Calculated properties

tetragonal La₁₂ScMg₃ (space group P4/mmm, #123) by r²SCAN → C11 47.8 GPa, C12 17.5 GPa, C13 17.7 GPa, C33 47.5 GPa, C44 23.6 GPa, C66 24.8 GPa
tetragonal NiRhAl₂ (space group P4/mmm, #123) by r²SCAN → C11 278 GPa, C12 144 GPa, C13 164 GPa, C33 251 GPa, C44 128 GPa, C66 125 GPa
orthorhombic ScAlN₂(100) [wurtzite (11-20)] grown on cubic CdTe(110) by r2SCAN+rVV10 → work of interfacial separation 0.73 J m-2, shortest interatomic distance across the interface 2.18 Å, interface dipole Δ -1.76 eV
hexagonal K₆CoS₄ (space group P6₃mc, #186), at 300 K by r2SCAN+rVV10 → phononic part of the thermal conductivity 1.4 W/m-K, κ_L (isotopically pure) 1.4 W/m-K, κ_ph with boundary scattering for 100 nm grains 1.1 W/m-K, thermal diffusivity due to phonons 1.0 mm²/s, volumetric specific heat at constant volume 1.41 MJ/(m³ K), heat-capacity-weighted anharmonic phonon linewidth as a percentage of frequency 3.0
half-Heusler TiPtGe (space group F-43m) by r²SCAN → B_0 167 GPa
orthorhombic NbRu₄Al₃ (space group Cmmm, #65), -0.8% biaxial strain in the (100) plane by PBEsol → average DOS within approximately ±0.2 eV of the Fermi level 0.465 states/eV per atom, E_strained − E_unstrained 2.395 meV per atom, avg. in-plane stress (+ = tension) -3.545 GPa
tetragonal Mg₄PdAg (space group P4/mmm, #123) by r²SCAN → ρλ product along the least favorable axis 17.2 ×10⁻¹⁶ Ω m²
tetragonal HfTa₄Ru₅ (space group P4/mmm, #123) by r²SCAN → electric field gradient V_zz at Hf -3.73 ×10²¹ V/m², Hf-site field-gradient asymmetry parameter 0.00, unsigned quadrupole coupling constant (QCC) of Hf 304 MHz, highest Hf NQR frequency 65.1 MHz
cubic Mn₂VAl (space group Fm-3m, #225) by r²SCAN → B_0 107 GPa
orthorhombic ordered Hf₀.₅Ti₀.₅VSi (space group Pmma, #51) by r²SCAN → theoretical bandgap energy 0.0 eV
Hf₀.₅₁Zr₀.₂₉Lu₀.₁₂Si₀.₀₈O₁.₂₀₃N₀.₄₉₁ glass by r2SCAN+rVV10 (remark: a learned potential made the glass) → average Born dynamical charge of hafnium 4.84 e, average Born dynamical charge of lutetium 3.81 e, average Born dynamical charge of nitrogen -3.15 e, average Born dynamical charge of oxygen -2.58 e, average Born dynamical charge of silicon 3.46 e, average Born dynamical charge of zirconium 4.90 e
trigonal CaYCu₂Si₂ (space group P-3m1, #164) by r²SCAN → enthalpy of formation -0.6 eV per atom
cubic YbMgNiH₄ (space group P2₁3, #198) by r2SCAN + spin-orbit coupling (remark: The undoped crystal's own electrons and holes change the coefficient by 10 μV/K or more up to 10²⁰ per cm³ at 300 K, up to 10²¹ at 600 K and up to 10²¹ at 900 K, and the second set's often at heavier doping and lower temperature too. Those values, of which some even have their sign reversed, hang on the gap, and on giving electrons and holes the same relaxation time. r2SCAN usually makes a gap too narrow. HSE06 gives these bands a gap of 1.86 eV; The holes are so heavy that they may hop rather than move in bands, which the calculation assumes) → undoped Seebeck coefficient at 300 K in the density-of-states scattering model -626 μV K⁻¹, undoped Seebeck coefficient at 600 K in the density-of-states scattering model -318 μV K⁻¹, undoped Seebeck coefficient at 900 K in the density-of-states scattering model -223 μV K⁻¹
chalcopyrite copper aluminum sulfide, aluminum-on-sulfur antisite by r2SCAN with HSE06 band edges → number of singly occupied orbitals in the +2 charge state 1, number of singly occupied orbitals in the +1 charge state 0.00, number of singly occupied orbitals in the 0 charge state 1, number of singly occupied orbitals in the -1 charge state 0.00, number of singly occupied orbitals in the -2 charge state 1
rhombohedral SnB₂TiO₆ (space group R-3, #148), zirconium on the titanium site, 1 in 4 by HSE06 → ⟨d_NN⟩ (dopant site, 6-fold coordination) 2.084 Å
monoclinic Ba₂LaNbO₆ (space group C2/m, #12), +1% uniaxial strain along [100] by HSE06 (remark: without LO-TO splitting) → maximum zone-center phonon frequency (no LO-TO splitting) 776 1/cm
monoclinic La₆SbAs₃Se₂ (space group C2, #5) by r²SCAN (remark: without LO-TO splitting) → maximum zone-center phonon frequency (no LO-TO splitting) 174 1/cm
monoclinic Mg₆FeRh₃B₂₀ (space group Pm, #6) by r²SCAN → density 4.28 g cm⁻³, E_compound − E_competing phases 124 meV per atom, crystal binding energy relative to isolated atoms 5.34 eV per atom, DOS at the Fermi level 0.17 per eV per atom
C16H28CuN2O2 (space group C2/c), -1.5% biaxial strain in the (100) plane by vdW-DF-cx → maximum site-projected spin moment 0.496 μB
monoclinic TlUOBr₄ (space group C2/m, #12) by r2SCAN+rVV10 → 1L electron affinity 5.41 eV, geometric thickness of one layer (without vdW radii) 3.80 Å, basal spacing of the crystal 6.39 Å, shortest distance between atoms in adjacent layers 3.86 Å
perovskite LaLuO₃(100) grown on tetragonal Cu₂CdSiTe₄(110) by r2SCAN+rVV10 → work of interfacial separation 0.791 J m-2, shortest interatomic distance across the interface 1.85 Å, interface dipole Δ -0.614 eV
tetragonal Y₃Ir₂(110) (space group I4/mcm, #140), Ir-terminated, with 4 Y beneath and, on the other side, Y₈Ir₁₀-terminated, with Ir beneath by r²SCAN → γ_avg 1.36 J m-2, average isotropic surface stress (positive = tensile) 0.7 N/m
α-quartz silicon dioxide, fluorine-magnesium pair (F_{O}–Mg_{Si}) by HSE06 (remark: the host may rearrange around F_O–Mg_Si(+1)) → charge-state transition level (0/+) referenced to the VBM 1.22 eV, charge-state transition level (0/+) under the CBM 6.56 eV
tetragonal HfTiRuRh (space group P4mm, #99) by r²SCAN → CIELAB lightness 74, CIE a* -1, CIELAB b* -2, chroma (C*_ab) 2